Crystal & Symmetry & Functional & Result \\
\hline
La$_{2}$Sb$_{2}$O$_{4}$I$_{3}$Br & I4mm & HSE06+D3 & conventional cell volume (24 atoms) 581.8 Å³ \\
CaTl$_{2}$Br$_{4}$ & C2/m & DFT (PBEsol) & unit-cell volume 465.3 Å³; number of atoms in the cell 14 \\
lithium metathiogermanate (Li$_{2}$GeS$_{3}$) & Imm2 & DFT (r2SCAN) & unit-cell volume 241.7 Å³; number of formula units Z 2; volume per atom 20.14 Å³ \\
Sn$_{2}$TeS$_{6}$ & P-31m & PET-OMat-S+D3(BJ) (machine-learned potential) & unit cell volume 208.6 Å³; number of formula units Z 1; volume per atom 23.17 Å³ \\